crystal & space group & method & result \\
\hline
CdMgS$_{2}$SeZn & Cc, No. 9 & r²SCAN & volume of the unit cell 562.6 Å³; number of atoms in the cell 24 \\
AsTe & P$\bar{1}$, No. 2 & r2SCAN+rVV10 & volume of the unit cell (4 atoms) 124.8 Å³; volume per atom 31.21 Å³ \\